{"compound": "NbFe3B2", "space_group": "Cmmm", "method": "r²SCAN", "imaginary dielectric function ε2 (interband only) at 3 eV": 15, "imaginary dielectric function ε2 (interband only) at 5 eV": 11}
{"compound": "PtPdYLa", "space_group": "Amm2", "method": "r²SCAN", "minimum La–Pt interatomic distance [Å]": 2.95, "minimum Pd–Pt interatomic distance [Å]": 2.96, "minimum Y–Pt interatomic distance [Å]": 3.02}
{"compound": "Ga5Bi3O12", "space_group": "Ia-3d", "system": "vanadium atom occupying a gallium lattice site, Wyckoff 24d, x = 0.38, y = 0, z = 0.25", "method": "r²SCAN with HSE06 band edges", "remark": "further charges may be stable", "zero-phonon line energy E_ZPL for capture of a hole by the defect with charge +1 [eV]": 2.41, "Franck–Condon relaxation energy on hole trapping by the +1 charge state [eV]": 1.03, "mean phonon energy ħω for hole capture at q = +1 [meV]": 78, "Huang–Rhys factor (lower bound) for hole capture in the +1 charge state": 13.2, "Eem (radiative h⁺ capture, initial charge +1) [eV]": 1.38}
{"compound": "Ni2VZrGe4", "space_group": "P4mm", "method": "PBEsol+DMFT", "calculated energy gap [eV]": 0.00}
{"compound": "ZnNi8", "space_group": "I4/mmm", "method": "r²SCAN", "shortest Ni–Ni distance [Å]": 2.44, "minimum Ni–Zn interatomic distance [Å]": 2.49}
{"compound": "ScI3 (scandium iodide)", "space_group": "R-3", "method": "r²SCAN+rVV10", "effective mass of electrons [m₀]": 2.90}
{"compound": "PdGeSb2S6", "space_group": "C2/m", "method": "r²SCAN+rVV10", "calculated minimum direct energy gap [eV]": 1.01}
{"compound": "ordered ScAs0.2P0.8", "space_group": "I4/m", "method": "r²SCAN", "n(Sc 3d) per atom summed over filled states": 1.8, "n(As 4s) per atom summed over filled states": 1.6, "normalized first moment of the occupied As 4s projected density of states about EF [eV]": -10.65, "n(As 4p) per atom summed over filled states": 4.0, "normalized first moment of the occupied As 4p projected density of states about EF [eV]": -2.51, "n(P 3p) per atom summed over filled states": 4.1}
{"compound": "BeSnN2", "space_group": "Pna21", "system": "holes", "method": "HSE06 with spin–orbit coupling", "thermoelectric power (TEP) at 600 K with doping of 1e+18 per cubic centimetre [μV/K]": 638, "thermoelectric power (TEP) at 600 K with doping of 1e+19 per cubic centimetre [μV/K]": 442, "thermoelectric power (TEP) at 600 K with doping of 1e+20 per cubic centimetre [μV/K]": 258, "thermoelectric power (TEP) at 600 K with doping of 1e+21 per cubic centimetre [μV/K]": 126}
{"compound": "Ag2CsI3", "space_group": "P2_1", "method": "DD-RSH-CAM with spin-orbit coupling", "calculated energy gap [eV]": 4.13}
{"compound": "H14SiC4N2F6", "space_group": "P-1", "method": "r²SCAN+rVV10", "average partial charge on nitrogen by Bader partitioning [e]": -1.12, "average partial charge on hydrogen by Bader partitioning [e]": 0.24, "average partial charge on silicon by Bader partitioning [e]": 3.41, "average partial charge on carbon by Bader partitioning [e]": 0.16, "average partial charge on fluorine by Bader partitioning [e]": -0.87}
{"compound": "YGeSbTe4", "space_group": "Cm", "method": "perturbation theory (r²SCAN)", "ε∞ (AMSET input)": 11.4}
{"compound": "YAgSeS", "space_group": "P21", "method": "r²SCAN", "remark": "signs depend on the cell's orientation", "lattice-mediated part of the Pockels coefficient r22 [pm/V]": 0.20, "lattice-mediated part of the Pockels coefficient r61 [pm/V]": -0.26, "lattice-mediated part of the Pockels coefficient r43 [pm/V]": 0.54, "lattice-mediated part of the Pockels coefficient r52 [pm/V]": 0.74, "lattice-mediated part of the Pockels coefficient r63 [pm/V]": 0.73, "lattice-mediated part of the Pockels coefficient r32 [pm/V]": 0.18}
{"compound": "RhPd5In6", "space_group": "Cmmm", "method": "r²SCAN", "plasma frequency [eV]": 6.49, "rms band velocity at the Fermi level [×10⁵ m/s]": 8.84, "interconnect figure of merit ρλ [×10⁻¹⁶ Ω m²]": 10.6, "min. plasma freq. [eV]": 6.23, "maximum plasma energy ħω_p [eV]": 6.67, "product of bulk resistivity and mean free path (ρ0λ) along the optimal axis [×10⁻¹⁶ Ω m²]": 10.1}
{"compound": "ordered CuS0.5Te0.5", "space_group": "R3m", "system": "3 GPa", "method": "r²SCAN", "volume [Å³ per atom]": 19.8}
{"compound": "CdTe (cadmium telluride)", "space_group": "P6_422", "method": "HSE06 with spin–orbit coupling", "undoped a-axis Seebeck coefficient at 600 K [μV/K]": -533, "undoped a-axis Seebeck coefficient at 900 K [μV/K]": -360, "c-axis Seebeck coefficient αc (undoped, T = 900 K) [μV/K]": -172}